DFT results

Zr3(CN2)N3 (space group Pmmm, No. 47)
functional: DFT (r2SCAN)
unit cell volume: 128.5 Å³
number of formula units Z: 1

Sr4P3N (space group Cm)
functional: DFT (PBEsol)
cell volume V (16 atoms): 474.1 Å³

CaLaAlGaSi2 (space group C2/m, No. 12)
functional: PET-OMAD-S (machine-learned potential)
unit-cell volume: 522.8 Å³
number of atoms in the cell: 24
volume per atom: 21.78 Å³

Hf8Zr3TiN4 (space group C2/m)
functional: PET-MAD-S 1.6 (machine-learned potential)
conventional cell volume: 550.3 Å³
number of atoms in the cell: 32
volume per atom: 17.20 Å³

SbAlF6 (space group R-3, No. 148)
functional: DFT (r2SCAN)
volume of the conventional unit cell (hexagonal axes): 324.8 Å³
number of formula units Z: 3

Sr2ScAgO6 (space group Fm-3m)
functional: DFT (r2SCAN)
unit cell volume: 516.7 Å³
number of formula units Z: 4

ZnIr2Sn2 (space group C2/m)
functional: DFT (r2SCAN)
conventional cell volume (10 atoms): 180.8 Å³
volume per atom: 18.08 Å³

La6Sb3PSe2 (space group C2/m, No. 12)
functional: hybrid DFT (HSE06)
unit-cell volume (Z = 2): 750.9 Å³

SrZnNiSi2N (space group F222, No. 22)
functional: HISS
unit-cell volume: 369.4 Å³
number of formula units Z: 4

Ag2PbHgSe3S (space group Cm, No. 8)
functional: r2SCAN+rVV10
unit-cell volume: 439.5 Å³
number of atoms in the cell: 16

Au2ZnGa3 (space group Pn-3m, No. 224)
functional: DFT (r2SCAN)
conventional cell volume: 222.5 Å³
number of formula units Z: 2

Ga3AlAs4 (space group P3m1)
functional: DFT (PBE)
unit-cell volume: 191.0 Å³
number of formula units Z: 1

SnGe (space group P6_3mc, No. 186)
functional: SevenNet-0 (machine-learned potential)
volume of the unit cell: 120.1 Å³
number of atoms in the cell: 4

UAu2Be2 (space group Fmmm)
functional: DFT (PBE)
cell volume V: 339.0 Å³
number of formula units Z: 4
volume per atom: 16.95 Å³

B2 ScPt (space group Pm-3m)
functional: DFT (r2SCAN)
volume of the conventional unit cell (Z = 1): 35.38 Å³

LaIrSb2 (space group P4/nmm, No. 129)
functional: DFT (r2SCAN)
volume of the conventional unit cell (Z = 2): 200.4 Å³

CsCl-type LuIr
functional: r2SCAN+D3
conventional cell volume (Z = 1): 36.58 Å³

TiGeSi4N8 (space group I-4, No. 82)
functional: PET-OMat-S (machine-learned potential)
unit-cell volume: 296.1 Å³
number of atoms in the cell: 28

Sn3Ge6Si (space group R3m)
functional: MACE-MPA-0 (machine-learned potential)
volume of the unit cell (hexagonal axes): 792.0 Å³
number of formula units Z: 3

Al3BAs2P2 (space group Cm, No. 8)
functional: GAM
unit-cell volume (16 atoms): 312.6 Å³

Ca2AuN (space group R3m)
functional: mBEEF
conventional cell volume (hexagonal axes, Z = 3): 250.6 Å³

Sr4CaO5 (space group I4/m, No. 87)
functional: DFT (PBEsol)
unit cell volume: 323.2 Å³
number of formula units Z: 2
volume per atom: 16.16 Å³

LiMnAs (space group P4/nmm, No. 129)
functional: DFT (PBEsol)
remark: not the ground state
volume of the conventional unit cell (Z = 2): 89.83 Å³
volume per atom: 14.97 Å³

AgInSb (space group I4mm, No. 107)
functional: DFT (PBEsol)
volume of the unit cell: 136.3 Å³
number of atoms in the cell: 6

PbTiO2S (space group P4mm)
functional: SevenNet-l3i5 (machine-learned potential)
unit cell volume (5 atoms): 85.95 Å³

NbFeCo3Cu3 (space group P-4m2)
functional: PET-OMat-S (machine-learned potential)
unit cell volume: 96.71 Å³
number of atoms in the cell: 8

Zr4P3N (space group Pm-3m)
functional: PET-OMAD-S (machine-learned potential)
cell volume (Z = 1): 132.0 Å³

CsB2F7 (space group C2)
functional: DFT (r2SCAN)
volume of the unit cell: 373.2 Å³
number of formula units Z: 2

MgCdTe2 (space group Pmc21)
functional: DFT (r2SCAN)
cell volume V (8 atoms): 276.3 Å³

SnSi5C2Ge4 (space group Pm, No. 6)
functional: PET-MAD-S 1.6 (machine-learned potential)
unit-cell volume (12 atoms): 217.8 Å³

CsCl-type PdMg
functional: SevenNet-0 (machine-learned potential)
volume of the conventional unit cell (2 atoms): 32.39 Å³

NaAlSnPbO6 (space group R3)
functional: SCAN
unit cell volume (hexagonal axes): 350.8 Å³
number of atoms in the cell: 30